{"compound": "PtPdTe3Se", "system": "neutral tellurium vacancy (VTe) (site 1 of 3) in a sheet, 24 atoms/cell", "method": "vdW-DF-C09", "remark": "doubtful", "E_vac − E_F [eV]": 5.52}
{"compound": "arsenic monoselenide", "space_group": "P2_1/c, No. 14", "method": "r2SCAN+rVV10", "bulk modulus B_0 [GPa]": 18}
{"compound": "Rb2PbPuTe4", "space_group": "P2/m, No. 10", "method": "r2SCAN+rVV10", "absolute local spin moment on Pu including SOC [μ_B]": 4.35}
{"compound": "Fe2Pt7", "space_group": "P-31m, No. 162", "system": "+1.5% [0001] uniaxial strain", "method": "MEAM (force field)", "E_strain [meV per atom]": 2.363, "stress along the uniaxial loading direction (positive for tension) [GPa]": 3.480}
{"compound": "MnCo2Pt8", "space_group": "C2/m, No. 12", "system": "under biaxial strain of -1% in the (100) plane", "method": "PBEsol+DMFT", "largest long-lived d-shell local moment in the paramagnetic state [μ_B]": 3.780, "maximum equal-time d-shell moment [μ_B]": 3.910}
{"compound": "MgBi2HfO6", "space_group": "R3", "system": "+4.5% shear strain between [11-20] and [0001]", "method": "DFT (PBEsol)", "remark": "without LO-TO splitting", "highest optical phonon frequency at Γ [cm⁻¹]": 679}
{"compound": "Mg3Ag4Ga2", "space_group": "C2/m, No. 12", "method": "DFT (r2SCAN)", "ε″ (interband, 0.5 eV)": 112, "ε″ (interband, 0.75 eV)": 61, "ε″ (interband, 1 eV)": 38, "ε″ (interband, 1.25 eV)": 29, "ε″ (interband, 1.5 eV)": 23, "ε″ (interband, 2 eV)": 20}
{"compound": "CaAu2Al3", "space_group": "C2/m", "method": "DFT (r2SCAN)", "Bader volume averaged over Ca sites [Å^3]": 14.8, "Bader volume averaged over Au sites [Å^3]": 36.9, "Bader volume averaged over Al sites [Å^3]": 11.1}
{"compound": "PbGaF5", "space_group": "I4/m, No. 87", "method": "r2SCAN shifted to the HSE06 gap", "photon energy hν at the 1 per micron onset of direct absorption [eV]": 6.71, "calculated optical absorption onset relative to E_g [eV]": 0.34, "photon energy hν at the 10 per micron onset of direct absorption [eV]": 7.01, "coefficient of direct absorption for 589 nm light [per μm]": 0.00, "photovoltaic efficiency limit of a 0.5 μm film from direct optical transitions [%]": 0.0}
{"compound": "ordered Mg0.25Zn0.75S", "space_group": "Pm, No. 6", "method": "DFT (r2SCAN)", "highest LO frequency of the IR-active modes [cm⁻¹]": 400}
{"compound": "ordered Cd0.5Mg0.5S0.25Te0.5Se0.25", "space_group": "Amm2, No. 38", "method": "PET-OMat-S (machine-learned potential)", "E_f [eV atom⁻¹]": -0.80}
{"compound": "copper germanium sulfide", "space_group": "Imm2, No. 44", "system": "native germanium interstitial (Ge_i), at the chemical potential limit most favorable to the defect", "method": "r2SCAN with HSE06 band edges", "remark": "further charges may be stable", "formation energy at the VBM for charge state +2 [eV]": 2.26, "formation energy at the VBM for charge state +1 [eV]": 2.51, "formation energy at the VBM for charge state 0 [eV]": 2.67}
{"compound": "Ca2MgAu2", "space_group": "C2/m, No. 12", "method": "DFT (r2SCAN)", "C_abs/V of a small sphere in water (400–700 nm) [μm²/μm³]": 40, "C_abs/V of a small sphere in water (700–1350 nm) [μm²/μm³]": 4.2}
{"compound": "Rb2CuPS4", "space_group": "Fddd, No. 70", "method": "r2SCAN+rVV10", "magnitude of the S quadrupole coupling constant [MHz]": 29.8, "highest S NQR frequency [MHz]": 15.1}
{"compound": "In3AsSb2", "space_group": "P-3m1, No. 164", "method": "PET-OMAD-S (machine-learned potential)", "V/N [Å3/atom]": 25.8}
{"compound": "MnCo6As4", "space_group": "P-6m2, No. 187", "method": "DFT (r2SCAN)", "V/N [Å3/atom]": 12.6}
{"compound": "Na2RhO2F", "space_group": "P-3m1, No. 164", "method": "DFT (r2SCAN)", "calculated bandgap [eV]": 1.90}
{"compound": "Hf2Zr3Ga3", "space_group": "P6_3/mcm, No. 193", "method": "DFT (r2SCAN)", "magnetic moment [Bohr magnetons per atom]": 0.00}
{"compound": "Rb3K2AtO6", "space_group": "C2/m, No. 12", "method": "DFT (r2SCAN)", "principal EFG component V_zz at the K site [×10²¹ V/m²]": 4.66, "K quadrupolar asymmetry parameter η_Q": 0.08, "magnitude of the K quadrupole coupling constant [MHz]": 6.79, "highest K NQR frequency [MHz]": 3.40, "principal EFG component V_zz at the At site [×10²¹ V/m²]": -1.14, "At quadrupolar asymmetry parameter η_Q": 0.61}
{"compound": "Sc4Pt2ZnGa", "space_group": "R-3m, No. 166", "method": "DFT (r2SCAN)", "bare conduction-electron plasma energy E_p [eV]": 4.39, "lowest plasmon frequency [eV]": 13.46, "plasmonic figure of merit −ε′/ε″ at 633 nm": 0.01, "solar absorptance α_s (opaque) [%]": 45, "daylight transmittance of a 10 nm film [%]": 50, "spectral width of the hyperbolic regime [eV]": 0.00}
{"compound": "V4ReRu", "space_group": "P4/mmm, No. 123", "method": "DFT (r2SCAN)", "shortest V–V bond length [Å]": 2.58, "first-neighbor distance r(V–Ru) [Å]": 2.59, "first-neighbor distance r(V–Re) [Å]": 2.60}
{"compound": "BePo", "space_group": "F-43m", "method": "HSE06+D3", "E_f [eV atom⁻¹]": -0.10}
{"compound": "Sr3Al2As4", "space_group": "C2/c", "system": "interstitial Al, in the growth that favours it most", "method": "r2SCAN+rVV10 with HSE06 band edges", "formation energy (E_F = E_g/2) [eV]": 2.63}
{"compound": "SrCa2SnBr8", "space_group": "P2/m, No. 10", "method": "hybrid DFT (HSE06)", "calculated E_g^dir [eV]": 3.99, "calculated E_g^SOC [eV]": 3.86, "calculated direct gap E_g,dir with spin-orbit coupling included [eV]": 3.88}
{"compound": "FeCo6Ga3", "space_group": "P21/m", "method": "DFT (PBEsol)", "lowest optical-branch frequency at the BZ center (negative for an imaginary mode) [cm⁻¹]": 100.6}
{"compound": "C16H14Cl2O3", "space_group": "P2_1, No. 4", "method": "r2SCAN+rVV10", "E above hull [meV per atom]": 199, "cohesive energy [eV atom⁻¹]": 5.00, "ρ_calc [g/cc]": 1.61}
{"compound": "BaCu2S2", "space_group": "P-3m1, No. 164", "method": "r2SCAN shifted to the HSE06 gap", "ordinary index n_o at 589 nm (E ⊥ c)": 3.03, "RI at 589 nm (along c)": 3.43}
{"compound": "ordered ZrNbAl0.75Ga0.25", "space_group": "Amm2, No. 38", "method": "DFT (r2SCAN)", "lowest optical-branch frequency at the BZ center (negative for an imaginary mode) [cm⁻¹]": 21.66}
{"compound": "Ti4CrBi2", "space_group": "I4/mcm, No. 140", "method": "DFT (r2SCAN)", "magnitude of the Cr quadrupole coupling constant [MHz]": 8.85, "highest Cr NQR frequency [MHz]": 4.43, "principal EFG component V_zz at the Bi site [×10²¹ V/m²]": 26.7, "Bi quadrupolar asymmetry parameter η_Q": 0.48, "magnitude of the Bi quadrupole coupling constant [MHz]": 272, "highest Bi NQR frequency [MHz]": 44.5}
{"compound": "NiNpSn2O8", "space_group": "Cmmm", "method": "r2SCAN+U", "absolute local spin moment on Ni including SOC [μ_B]": 1.71, "absolute local spin moment on Np including SOC [μ_B]": 0.92}
{"compound": "Mg2HfO4", "space_group": "C2/m, No. 12", "method": "CAM-B3LYP", "calculated minimum direct band gap [eV]": 8.729}
{"compound": "ZnNi4O5", "space_group": "C2/m, No. 12", "method": "r2SCAN+U and HSE06", "centre of the most intense infrared absorption band [cm⁻¹]": 360, "I_IR of the strongest band [km/mol]": 1688, "total integrated IR intensity [km/mol]": 5725, "highest LO frequency of the IR-active modes [cm⁻¹]": 588}